Crystal; Space group; Functional; Remark; Result
Cs2NaLiTeSe; I2_12_12_1; DFT (LDA); -; unit cell volume (24 atoms) 765.2 Å³
CsIO3; R3m; DFT (LDA); -; unit cell volume (hexagonal axes, 15 atoms) 270.6 Å³
CdAl2SeTe3; P1; DFT (LDA); -; "unit cell volume 205.0 Å³; number of formula units Z 1"
InSc4GaN6; Cmmm; PET-MAD-S 1.6 (machine-learned potential); -; "unit cell volume (24 atoms) 270.6 Å³; volume per atom 11.27 Å³"
RbAcHgSe3; P2_1/m; r²SCAN+rVV10; -; unit cell volume (Z = 2) 377.2 Å³
NbTiS4; Pmn21; GFN1-xTB (tight binding); doubtful: it relaxed to a cell whose proportions differ from the given one's by over 8%; "unit cell volume 198.3 Å³; number of formula units Z 2"
In3Ga2AsBi4; Imm2; DFT (PBEsol); -; "unit cell volume 667.8 Å³; number of formula units Z 2; volume per atom 33.39 Å³"
NiAs-type molybdenum mononitride; P6_3/mmc; optB88-vdW; -; "unit cell volume (Z = 2) 41.33 Å³; volume per atom 10.33 Å³"
ScZrC2; R-3m; DFT (r2SCAN); -; unit cell volume (hexagonal axes, 12 atoms) 155.5 Å³
Cu12Co2Te13; P1; DFT (r2SCAN); -; unit cell volume (27 atoms) 679.6 Å³
Li2Ba2Y3H12; I4mm; DFT (r2SCAN); -; unit cell volume (Z = 2) 464.7 Å³
CoGaO3; Cmcm; PBE+U; -; unit cell volume (20 atoms) 209.8 Å³